First-principles data

Within r²SCAN+rVV10, BSe (space group R-3m) (at 600 K) is found to have a frequency below which phonons contribute 50% of κ_L in 100 nm grains of 141 cm^-1 and a frequency below which phonons contribute 90% of κ_L in 100 nm grains of 214 cm^-1.
Ag₃VSe₄ (space group P-43m) (at T = 300 K) was studied in r²SCAN+rVV10, where its frequency below which phonons contribute 50% of κ_L in 100 nm grains equals 20 cm^-1 and its frequency below which phonons contribute 90% of κ_L in 100 nm grains equals 52 cm^-1.
Rb2MnU3O11 (space group R-3c) (at 300 K) was studied in r²SCAN+U, where its frequency below which phonons contribute 50% of κ_L in 100 nm grains equals 53 cm^-1 and its frequency below which phonons contribute 90% of κ_L in 100 nm grains equals 487 cm^-1.
Cu4ZnFeGe2S8 (space group Amm2) (at 600 K) was studied in r2SCAN meta-GGA, where its frequency below which phonons contribute 50% of κ_L in 100 nm grains equals 51 cm^-1 and its frequency below which phonons contribute 90% of κ_L in 100 nm grains equals 99 cm^-1.